Simulation summary

At the DFT (r2SCAN) level, Zr2MoGa in P4/mmm shows a volume of the conventional unit cell (Z = 1) of 75.08 Å³.
At the r2SCAN+rVV10 level, KNi3In4 in R-3m shows a volume of the conventional unit cell (hexagonal axes, Z = 6) of 1015 Å³.